First-principles data

vacancy-ordered double perovskite K2PtBr6 [Fm-3m] by MACE-MPA-0 (machine-learned potential) -> unit cell volume 1208 Å³, number of atoms in the cell 36
L12 ScAl3 by PBE0 -> unit cell volume 68.20 Å³, number of atoms in the cell 4
gamma-SrRh2As2 by hybrid DFT (HSE06) -> unit cell volume 196.5 Å³, number of formula units Z 2
NaCl-type ZrAs by SevenNet-0 (machine-learned potential) -> unit cell volume 164.6 Å³, number of atoms in the cell 8
Y2GeI2 [R-3m] by r2SCAN+D4 -> unit cell volume (hexagonal axes, 15 atoms) 494.3 Å³
cesium silver rhodium chloride CsAg2RhCl6 [R-3] by DFT-PBEsol -> unit cell volume (hexagonal axes, Z = 3) 879.1 Å³
NbAg [P4/nmm] by MS-B86bl -> unit cell volume (4 atoms) 70.97 Å³, volume per atom 17.74 Å³
Sr2AlUO6 [P21/c] by DFT (r2SCAN) -> unit cell volume (20 atoms) 261.6 Å³, volume per atom 13.08 Å³
cerium bismuth telluride Ce3BiTe2 [P-3m1] by r2SCAN+rVV10 -> unit cell volume (Z = 1) 202.6 Å³, volume per atom 33.77 Å³
potassium barium antimonide KBaSb [F-43m] by hybrid DFT (HSE06) -> unit cell volume 559.7 Å³, number of formula units Z 4
iron tantalum oxide FeTaO4 [Cmmm] by PET-OMat-S (machine-learned potential) (remark: not the ground state) -> unit cell volume (12 atoms) 138.1 Å³
InB3N2P2 [Pm] by GFN1-xTB (tight binding) (remark: doubtful: it relaxed to a cell whose proportions differ from the given one's by over 8%) -> unit cell volume 115.1 Å³, number of formula units Z 1
Mg4SnTe5 [I4/mmm] by MACE-MPA-0 (machine-learned potential) -> unit cell volume (Z = 2) 561.4 Å³
lithium iodide LiI [Fm-3m] by DFT-PBEsol -> unit cell volume 205.6 Å³, number of atoms in the cell 8
tungsten manganese silicide WMn2Si [Fm-3m] by DFT-PBEsol -> unit cell volume 188.5 Å³, number of atoms in the cell 16, volume per atom 11.78 Å³
tin silicide Sn7Si [I-42m] by PET-OMAD-S (machine-learned potential) -> unit cell volume 407.5 Å³, number of formula units Z 2, volume per atom 25.47 Å³
lutetium protactinium oxide LuPaO4 [P4/mmm] by DFT (r2SCAN) -> unit cell volume (6 atoms) 75.18 Å³, volume per atom 12.53 Å³
zinc telluride ZnTe by HSE06+D3 -> unit cell volume 220.6 Å³, number of atoms in the cell 8
Mn2N [I41/amd] by DFT (r2SCAN) -> unit cell volume (Z = 4) 138.7 Å³
cobalt arsenide CoAs2 [Pa-3] by DFT (r2SCAN) -> unit cell volume (Z = 4) 186.6 Å³
titanium zirconium tantalum silicide TiZrTa2Si2 [I4mm] by DFT (LDA) -> unit cell volume 199.3 Å³, number of formula units Z 2
rubidium thallium platinum oxide RbTlPtO2 [Imm2] by hybrid DFT (HSE06) -> unit cell volume (10 atoms) 186.7 Å³
cadmium mercury zinc oxide CdHgZn5O7 [R3m] by r2SCAN+D4 -> unit cell volume (hexagonal axes) 542.7 Å³, number of atoms in the cell 42
Mg3Pt2AuGa3 [P-62m] by AM05 -> unit cell volume (Z = 1) 154.0 Å³, volume per atom 17.11 Å³